Computed values

[r²SCAN+rVV10 with HSE06 band edges] AgZnInTe3 [Cm], In vacancy, in the growth that favours it most (remark: further charges may be stable): ΔHf (EF = E_VBM + Eg/2) = 1.22 eV
[r²SCAN with HSE06 band edges] alpha-Li3BO3, N on the O site (N(O)), at (0.14, 0.17, 0.72), Wyckoff 4e, for the growth condition that minimizes the defect's E_f: ΔHf (EF = E_VBM + Eg/2) = 1.63 eV
[r²SCAN with HSE06 band edges] Al3BC3 [P63cm], Al-on-B antisite (Al(B)), 4b position, (x, y, z) = (1/3, 2/3, 0.26), growth chemical potentials giving the defect its lowest E_form (remark: further charges may be stable): ΔHf (EF = E_VBM + Eg/2) = 1.91 eV
[r²SCAN with HSE06 band edges] CaZnC2O6 [R-3], Zn vacancy (V(Zn)), at the allowed chemical potentials that minimize its formation energy (remark: further charges may be stable): ΔHf (EF = E_VBM + Eg/2) = 0.51 eV
[r²SCAN with HSE06 band edges] spinel Y2MgS4 [Fd-3m], Cl on S's site, in the growth that favours it most (remark: further charges may be stable): ΔHf (EF = E_VBM + Eg/2) = -0.78 eV
[r²SCAN with HSE06 band edges] NbCu3Se2S2 [Cmm2], N on the S site (N(S)), at the allowed chemical potentials that minimize its formation energy (remark: further charges may be stable): ΔHf (EF = E_VBM + Eg/2) = 2.46 eV
[r²SCAN+rVV10 with HSE06 band edges] ZnTmCsTe3 [Cmcm], Zr on the Tm site (Zr(Tm)), at the allowed chemical potentials that minimize its formation energy: ΔHf (EF = E_VBM + Eg/2) = 0.29 eV
[r²SCAN with HSE06 band edges] SnMgAg2S4 [I-4], S vacancy (V(S)), at the allowed chemical potentials that minimize its formation energy (remark: further charges may be stable): ΔHf (EF = E_VBM + Eg/2) = 1.65 eV
[r²SCAN with HSE06 band edges] BeZnSi2P4 [I-4], Si vacancy, site 2b at 0 0 0.5, in the growth that favours it most (remark: further charges may be stable): ΔHf (EF = E_VBM + Eg/2) = 2.48 eV
[r²SCAN with HSE06 band edges] ZnCu2SiTe2S2 [C2], vanadium on the Zn site, at the allowed chemical potentials that minimize its formation energy: ΔHf (EF = E_VBM + Eg/2) = 1.11 eV
[r²SCAN+rVV10 with HSE06 band edges] zinc blende InP, P self-interstitial (P(i)), at the allowed chemical potentials that minimize its formation energy: ΔHf (EF = E_VBM + Eg/2) = 2.99 eV
[r²SCAN+rVV10 with HSE06 band edges] ordered CdTe0.25Se0.25S0.5 [I-42m], In on the Cd site (In(Cd)), at the allowed chemical potentials that minimize its formation energy: ΔHf (EF = E_VBM + Eg/2) = -0.37 eV
[r²SCAN+rVV10 with HSE06 band edges] GaSb-I, interstitial Fe atom (Fe(i)), at the allowed chemical potentials that minimize its formation energy (remark: further charges may be stable): ΔHf (EF = E_VBM + Eg/2) = 2.34 eV
[r²SCAN+rVV10 with HSE06 band edges] Cd3ZnTe4 [I-42m], interstitial H, in the growth that favours it most: ΔHf (EF = E_VBM + Eg/2) = 1.97 eV
[r²SCAN with HSE06 band edges] B2CS [I-42d], S-on-C antisite (S(C)), at the allowed chemical potentials that minimize its formation energy (remark: further charges may be stable): ΔHf (EF = E_VBM + Eg/2) = 2.86 eV
[r²SCAN+rVV10 with HSE06 band edges] Ba2CaTe3 [P-3m1], Eu on Ca's site, in the growth that favours it most: ΔHf (EF = E_VBM + Eg/2) = -0.05 eV